Simulation summary

cesium actinium tin sulfide (CsAcSnS3) in P21/m, monoclinic by r2SCAN+rVV10 shifted to the HSE06 gap => long-wavelength index of refraction 2.33, high-frequency dielectric constant ε∞ 5.45, RI at 589 nm 2.52, birefringence in the long-wavelength limit 0.362, Δn(589 nm) 0.828, threshold energy for direct absorption of 1 per micrometer 1.82 eV
lithium uranium iodide (LiUI6) in C2, monoclinic by r2SCAN+rVV10 shifted to the HSE06 gap => long-wavelength index of refraction 2.32, high-frequency dielectric constant ε∞ 5.40, RI at 589 nm 2.80, birefringence in the long-wavelength limit 0.036, Δn(589 nm) 0.264, threshold energy for direct absorption of 1 per micrometer 1.80 eV
Li2LaPuF8 in I-4 by r2SCAN shifted to the HSE06 gap => long-wavelength index of refraction 1.51, high-frequency dielectric constant ε∞ 2.28, RI at 589 nm 1.52, birefringence in the long-wavelength limit 0.025, Δn(589 nm) 0.026, Abbe value 86
C16H12I2N4 in P21/c, monoclinic by r2SCAN+rVV10 shifted to the HSE06 gap => long-wavelength index of refraction 1.95, high-frequency dielectric constant ε∞ 3.80, RI at 589 nm 2.15, birefringence in the long-wavelength limit 0.584, Δn(589 nm) 0.762, threshold energy for direct absorption of 1 per micrometer 2.23 eV
Nb2Ti2La2Ba3O15 in P-3m1, trigonal by r2SCAN shifted to the HSE06 gap => long-wavelength index of refraction 2.19, high-frequency dielectric constant ε∞ 4.82, RI at 589 nm 2.26, birefringence in the long-wavelength limit 0.085, Δn(589 nm) 0.094, Abbe value 25
C10H10BrO5P in P-1 by r2SCAN+rVV10 shifted to the HSE06 gap => long-wavelength index of refraction 1.85, high-frequency dielectric constant ε∞ 3.42, RI at 589 nm 1.94, birefringence in the long-wavelength limit 0.612, Δn(589 nm) 0.790, threshold energy for direct absorption of 1 per micrometer 3.38 eV
diaboleite (Pb2CuO4H4Cl2) by r2SCAN+rVV10 shifted to the HSE06 gap => long-wavelength index of refraction 1.86, high-frequency dielectric constant ε∞ 3.46, RI at 589 nm 1.89, birefringence in the long-wavelength limit 0.064, Δn(589 nm) 0.074, Abbe value 37; vs measured: refractive index 1.98 (diaboleite, single crystal)
ScSBr in Pmmn, orthorhombic by r2SCAN+rVV10 shifted to the HSE06 gap => long-wavelength index of refraction 2.28, high-frequency dielectric constant ε∞ 5.19, RI at 589 nm 2.42, birefringence in the long-wavelength limit 0.151, Δn(589 nm) 0.221, Abbe value 12
C11H11N3 in C2, monoclinic by r2SCAN+rVV10 shifted to the HSE06 gap => long-wavelength index of refraction 1.97, high-frequency dielectric constant ε∞ 3.89, RI at 589 nm 2.18, birefringence in the long-wavelength limit 0.656, Δn(589 nm) 0.997, Abbe value 3.9
EuHAt in P4/nmm by r2SCAN+rVV10 shifted to the HSE06 gap => long-wavelength index of refraction 2.21, high-frequency dielectric constant ε∞ 4.89, RI at 589 nm 2.34, birefringence in the long-wavelength limit 0.024, Δn(589 nm) 0.025, threshold energy for direct absorption of 1 per micrometer 2.86 eV
K2LiBP2O8 in P21/c by r2SCAN shifted to the HSE06 gap => long-wavelength index of refraction 1.54, high-frequency dielectric constant ε∞ 2.38, RI at 589 nm 1.55, birefringence in the long-wavelength limit 0.006, Δn(589 nm) 0.006, Abbe value 89
strontium manganese fluoride (Sr2MnF6) in P42/mnm, tetragonal by r2SCAN+U shifted to the HSE06 gap => long-wavelength index of refraction 1.43, high-frequency dielectric constant ε∞ 2.05, RI at 589 nm 1.44, birefringence in the long-wavelength limit 0.022, Δn(589 nm) 0.023, Abbe value 86